Simulation summary

Task: estimate the r²SCAN result for Ni₂PtSn in Fm3̄m.
Answer: Drude plasma frequency 6.35 eV, square root of the mean-square Fermi velocity 6.20 ×10⁵ m/s and figure of merit ρ0λ 7.60 ×10⁻¹⁶ Ω m²

Q: What does r²SCAN give for Sc₃RuIr₂ in P3̄m1?
A: The Drude plasma frequency is 5.94 eV, the square root of the mean-square Fermi velocity is 7.65 ×10⁵ m/s, the figure of merit ρ0λ is 11.4 ×10⁻¹⁶ Ω m², the minimum plasma energy ħω_p is 5.88 eV, the maximum plasma frequency is 5.97 eV and the ρ0λ along the best axis is 11.3 ×10⁻¹⁶ Ω m².

Task: estimate the r²SCAN result for HfTiAu6 in C2/m.
Answer: Drude plasma frequency 3.67 eV, square root of the mean-square Fermi velocity 4.73 ×10⁵ m/s, figure of merit ρ0λ 18.2 ×10⁻¹⁶ Ω m², minimum plasma energy ħω_p 2.90 eV, maximum plasma frequency 4.32 eV and ρ0λ along the best axis 13.0 ×10⁻¹⁶ Ω m²

Q: What does r²SCAN give for Mg2Cu2Si in C2/c?
A: The Drude plasma frequency is 4.61 eV, the square root of the mean-square Fermi velocity is 6.90 ×10⁵ m/s, the figure of merit ρ0λ is 17.2 ×10⁻¹⁶ Ω m², the minimum plasma energy ħω_p is 4.35 eV, the maximum plasma frequency is 4.79 eV and the ρ0λ along the best axis is 15.4 ×10⁻¹⁶ Ω m².

Task: estimate the r²SCAN result for Y3Pt3Zn in Cmcm.
Answer: Drude plasma frequency 3.41 eV, square root of the mean-square Fermi velocity 3.95 ×10⁵ m/s, figure of merit ρ0λ 18.8 ×10⁻¹⁶ Ω m², minimum plasma energy ħω_p 2.16 eV, maximum plasma frequency 4.66 eV and ρ0λ along the best axis 11.5 ×10⁻¹⁶ Ω m²

Task: estimate the r²SCAN result for VNi₁₅Al₄ in P4/mmm.
Answer: Drude plasma frequency 2.44 eV, square root of the mean-square Fermi velocity 2.30 ×10⁵ m/s, figure of merit ρ0λ 23.0 ×10⁻¹⁶ Ω m², minimum plasma energy ħω_p 1.66 eV, maximum plasma frequency 2.75 eV and ρ0λ along the best axis 18.0 ×10⁻¹⁶ Ω m²

Q: What does r²SCAN give for Ti4Mo5 in C2/m?
A: The Drude plasma frequency is 3.63 eV, the square root of the mean-square Fermi velocity is 2.76 ×10⁵ m/s, the figure of merit ρ0λ is 11.6 ×10⁻¹⁶ Ω m², the minimum plasma energy ħω_p is 3.41 eV, the maximum plasma frequency is 3.96 eV and the ρ0λ along the best axis is 9.73 ×10⁻¹⁶ Ω m².

Task: estimate the r²SCAN result for Y₂Rh₅CuSi₂ in P4/mbm.
Answer: Drude plasma frequency 3.03 eV, square root of the mean-square Fermi velocity 3.79 ×10⁵ m/s, figure of merit ρ0λ 22.4 ×10⁻¹⁶ Ω m², minimum plasma energy ħω_p 2.50 eV, maximum plasma frequency 3.88 eV and ρ0λ along the best axis 14.3 ×10⁻¹⁶ Ω m²